Computed values

formula  space group  case  theory  tensile surface stress averaged over directions [N/m]
La2CoIrO6  P21/c  (11-3) surface, ending in O over 3 O  r2SCAN meta-GGA  1.3
orthorhombic LaPdGe₂  Cmcm, #63  (131) slab, Pd-terminated, with Ge beneath  r2SCAN meta-GGA  1.3